Simulation summary

DFT (r2SCAN) gives Ru2BeO (space group P3m1) a total magnetic moment per formula unit of 0.00 μB.

DFT (r2SCAN) predicts that Cu4GaSn (space group P-6m2) has a magnetic moment per formula unit of 0.00 μB.

DFT (r2SCAN) predicts that BaSrSiO4 (space group P21/c) has a magnetic moment per formula unit of 0.00 μB.

PW91 gives FeRhNi2 (space group P3m1) (remark: another spin order may be lower) a magnetic moment of 4.60 μB/formula unit.

DFT (r2SCAN) gives MnCu4S5 (space group I-4) (remark: doubtful; other calculations of this phase find no net moment) a M_tot of 2.35 μB per formula unit.

DFT (r2SCAN) predicts that SrPt5Si12 (space group C2/m) has a total spin moment per formula unit of 0.00 μB.

DFT (PBEsol) predicts that MoCd6 (space group Fm-3m) has a magnetic moment of 0.13 μB/formula unit.

DFT (r2SCAN) gives RhNi4 (space group I4/mmm) a total magnetic moment of 4.02 μB per formula unit.

r2SCAN+U predicts that Ca8Mg5Fe2Si16O48 (space group C2) has a net magnetisation per formula unit of 0.00 Bohr magnetons.

DFT (r2SCAN) predicts that Ti2NbMn3 (space group P4/mmm) has a net moment of 1.90 μB/formula unit.

DFT (r2SCAN) gives Sr4Ta2O9 (space group C2/c) a total magnetic moment per formula unit of 0.00 μB.

DFT (r2SCAN) gives H4FeO2Br2 (space group C2/m) (remark: other calculations of this phase find no net moment) a net moment of 4.00 μB/formula unit.

DFT (PBEsol) gives K2PuCl6 (space group C2/m) a total magnetic moment of 4.00 μB per formula unit.

DFT (r2SCAN) predicts that Y3MnPt12 (space group P4/mmm) has a total spin moment of 0.00 μB/formula unit.

LDA (VWN) predicts that MoFe2Al (space group I4/mmm) has a M_tot of 0.00 μB per formula unit.

r2SCAN+rVV10 gives Co2Mn3S4Br2 (space group P-4m2) a total spin moment per formula unit of 0.00 μB.

DFT-LDA predicts that Sc2Mn4SiGeC2 (space group Amm2) (remark: another spin order may be lower) has a net moment per formula unit of 5.44 μB.

optB86b-vdW predicts that TaO2I (space group Cmcm) has a total spin moment of 0.00 μB per formula unit.

DFT (r2SCAN) gives Lu2TiO5 (space group Pnma) a total spin moment of 0.00 μB/formula unit.

DFT (r2SCAN) predicts that Sc7WB24O48 (space group P1) (remark: the magnetic order is undecided) has a net moment of 3.00 μB/formula unit.

r2SCAN+rVV10 gives NiPt2Fe (space group P4/mmm) a total magnetic moment of 5.14 μB/formula unit.

DFT (r2SCAN) predicts that Y2Os2Rh3B4 (space group Fmmm) has a total spin moment of 0.00 μB/formula unit.

DFT (r2SCAN) predicts that KNaLiP7 (space group P-1) has a magnetic moment per formula unit of 0.00 μB.

DFT (r2SCAN) gives ThPa4P5 (space group I4/m) a magnetic moment per formula unit of 0.00 μB.

DFT (r2SCAN) predicts that PtSbS (space group Pmn21) has a magnetic moment of 0.00 μB/formula unit.

r2SCANh gives In31TiN32 (space group Pm-3m) a total spin moment of 0.00 μB/formula unit.

r2SCAN+rVV10 predicts that CuSe2Br (space group P21/c) has a magnetic moment of 0.00 μB/formula unit.

DFT (PBE) predicts that TiTaNi (space group Fddd) has a net magnetic moment of 0.00 μB per formula unit.

hybrid DFT (HSE06) gives CsAs3O8 (space group C2/c) a total magnetic moment of 0.00 μB per formula unit.

DFT (r2SCAN) gives EuHfO2Cl2 (space group P4mm) (remark: another spin order may be lower) a net moment of 6.92 μB/formula unit.

DFT (r2SCAN) predicts that Y3Co3Ru (space group Cmcm) has a total magnetic moment of 0.00 μB per formula unit.

hybrid DFT (HSE06) predicts that KSn(SO4)F (space group P-1) has a net moment per formula unit of 0.00 μB.